At the r2SCAN+rVV10 level, Cs₃CeBi₂S₆ in C2/m, #12 shows a VBM offset between the two spin channels of 1.63 eV and a conduction band edge splitting ΔE_c between spin channels of 0.01 eV.